DFT (LDA) predicts that rhombohedral barium iridium sulfide (Ba4IrS6) [R-3c, no. 167] (remark: doubtful: it includes the strain energy of another functional's geometry) has a formation energy of -1.9 eV per atom.
r2SCAN+U predicts that triclinic Mo4Co5Na2O16Cl4 [P-1, no. 2] has a formation energy of -1.7 eV per atom.
DFT (r2SCAN) gives cubic magnesium zinc aluminum oxide (MgZnAl4O8) [F-43m, no. 216] a formation energy of -3.1 eV per atom.
PET-OMat (a learned potential that was trained on PBE), at its own relaxed structure and not DFT's gives YNiAl [P-62m] a formation energy of -0.6 eV per atom.
DFT (r2SCAN) gives monoclinic La5O10Se2Cl3 [C2/m, no. 12] a formation energy of -2.8 eV per atom.
r2SCAN+SOC gives La6Zn3Cd [Amm2] a formation energy of -0.3 eV per atom.
PET-MAD-S 1.6 (machine-learned potential) gives ScRhZnAu [Pmmm] a formation energy of -0.7 eV per atom.
r2SCAN+U gives mottramite (lead copper vanadate hydroxide) a formation energy of -1.7 eV per atom.
DFT (r2SCAN) gives orthorhombic Cu4GeO4 [Immm, no. 71] a formation energy of -0.8 eV per atom.
DFT (r2SCAN) predicts that MnAl3 [P63/mmc] has a formation energy of -0.1 eV per atom. When MnAl3 (phase not stated) is measured, the formation enthalpy is -15.3 kcal/mol (298 K).
r2SCAN+rVV10 gives NaScCl4 [C2/c] a formation energy of -2.4 eV per atom.
hybrid DFT (HSE06) gives rhombohedral magnesium cadmium telluride (Mg2Cd5Te7) [R3m, no. 160] a formation energy of -0.7 eV per atom.